DFT results

Crystal & Space group & System & Method & Remark & Highest phonon wavenumber at q = 0 (without LO–TO splitting) [cm-1] \\
\hline
BiFeSbO6 & P-3 & - & r²SCAN+U & without LO-TO splitting & 673 \\
Li$_2$CdBr$_4$ & P$\bar{4}$2m, No. 111 & - & MACE-MPA-0 (machine-learned potential) & without LO-TO splitting & 285 \\
BaAs & P$\bar{6}$2m, No. 189 & - & r²SCAN+rVV10 & without LO-TO splitting & 246 \\
SrAl2S4 & I422 & +1.6% biaxial strain in the (110) plane, other dimensions held & HSE06 & without LO-TO splitting & 508 \\